First-principles data

PET-OMat-S (machine-learned potential) predicts that Li2CN2 (dilithium cyanamide) (space group I4/mmm) has a cell volume of 119.2 Å³ and a number of atoms in the cell of 10.

r2SCAN+rVV10 gives RaZnBi2 (space group I4/mmm) a cell volume of 534.9 Å³ and a number of formula units Z of 4.

r2SCAN+U+rVV10 predicts that Mn3PdO8 (space group R-3m) has a cell volume (hexagonal axes) of 385.9 Å³, a number of atoms in the cell of 36 and a volume per atom of 10.72 Å³.

GFN1-xTB (tight binding) predicts that wurtzite indium mononitride has a cell volume of 69.66 Å³ and a number of atoms in the cell of 4.

r2SCAN+SOC predicts that Cs3RbCu2P2 (space group Pm) has a cell volume of 257.5 Å³ and a number of formula units Z of 1.

r2SCAN+rVV10 gives TlCuWSe4 (space group I-4) a cell volume of 369.5 Å³ and a number of atoms in the cell of 14.

BLYP gives pyrochlore silver metaantimonate a cell volume of 1175 Å³ and a number of formula units Z of 16.

PBE0 gives Li3ScF6 (space group P-3c1) a cell volume (Z = 6) of 641.4 Å³.

MACE-MPA-0 (machine-learned potential) predicts that Li2SiO3 (dilithium metasilicate) (space group Cmc2_1) has a cell volume (24 atoms) of 245.8 Å³.

r²SCAN gives Fe2CoAs3 (space group Cmc2_1) a cell volume (Z = 4) of 340.3 Å³.

SCAN+rVV10 predicts that VWN2 (space group Pmm2) has a cell volume of 37.23 Å³ and a number of formula units Z of 1.

HSE06 gives Hg2SnSiP4 (space group I-4) a cell volume of 370.2 Å³ and a number of formula units Z of 2.

SevenNet-0+D3(BJ) (machine-learned potential) predicts that Ba4Sn3GeO12 (space group P1) has a cell volume of 370.8 Å³ and a number of atoms in the cell of 20.

r2SCAN+U gives NiMnTeO6 (space group P312) a cell volume of 90.90 Å³ and a number of atoms in the cell of 9.

r²SCAN gives Sr4Mg20Ge15 (space group P4/m) a cell volume of 899.7 Å³, a number of formula units Z of 1 and a volume per atom of 23.07 Å³.

r²SCAN predicts that LaZnTl (space group P6_3/mmc) has a cell volume of 157.3 Å³ and a number of atoms in the cell of 6.